Calculated properties

1. BaSe3 [No. 113]: r2SCAN+rVV10 shear modulus 23.3 GPa, Young's modulus 57.6 GPa, Poisson ratio 0.24, density 5.51 g/cm³, hydrostatic bulk modulus 36.5 GPa, universal anisotropy index 0.62; vs observed: density = 5.52 g/cm³ (BaS3 type, X-ray powder diffraction)